Calculated properties

Within r²SCAN, Ta$_2$SiB$_2$ [Pmmn] is found to have a volume of the unit cell of 114.4 Å³ and a number of atoms in the cell of 10.
eta-InCu$_2$ was studied in MACE-MPA-0 (machine-learned potential), where its volume of the unit cell equals 93.29 Å³ and its number of atoms in the cell equals 6.
Within PBEsol, Fe$_3$CrN$_4$ [Pc] is found to have a volume of the unit cell (16 atoms) of 149.5 Å³.
FeP$_3$N$_6$ [P4$_2$/nmc] was studied in r²SCAN+rVV10, where its volume of the unit cell equals 848.0 Å³, its number of formula units Z equals 8 and its volume per atom equals 10.60 Å³.
AuRbCsI [F$\bar{4}$3m] was studied in HSE06, where its volume of the unit cell equals 705.2 Å³, its number of formula units Z equals 4 and its volume per atom equals 44.08 Å³.
Within PBEsol, GaIn$_3$NAs$_3$ [P3m1] is found to have a volume of the unit cell (8 atoms) of 186.7 Å³.
Within r²SCAN, Ta$_2$GeB [P6$_3$/mmc] is found to have a volume of the unit cell of 117.4 Å³ and a number of atoms in the cell of 8.
Within r²SCAN50, NiCs$_2$O$_2$ [I4/mmm] is found to have a volume of the unit cell (10 atoms) of 259.6 Å³ and a volume per atom of 25.96 Å³.
orthorhombic La-123 was studied in PBE, where its volume of the unit cell equals 184.7 Å³ and its number of formula units Z equals 1.
Within r²SCAN+rVV10, hafnium tetrabromide (HfBr$_4$) [P$\bar{4}$3m] is found to have a volume of the unit cell (Z = 1) of 181.1 Å³.
Within r²SCAN+rVV10, AgClO₄·H₂O [Pbca] is found to have a volume of the unit cell of 802.1 Å³ and a number of atoms in the cell of 72.
Within HSE06, In$_3$YLa$_2$S$_6$ [C2/m] is found to have a volume of the unit cell (Z = 2) of 670.1 Å³.
Within SevenNet-0 (machine-learned potential), BaSrZrO4 [Cmcm] is found to have a volume of the unit cell of 469.3 Å³ and a number of atoms in the cell of 28.
perovskite cadmium metastannate was studied in PBEsol, where its volume of the unit cell equals 244.0 Å³ and its number of formula units Z equals 4.
Within r²SCAN, Ir3Co [Pm-3m] (remark: doubtful: a missing or small moment may come from starting with too little spin, or none) is found to have a volume of the unit cell (Z = 1) of 53.16 Å³ and a volume per atom of 13.29 Å³.
Within PBEsol, HfZn$_2$O$_4$ [Imma] is found to have a volume of the unit cell (Z = 4) of 326.4 Å³.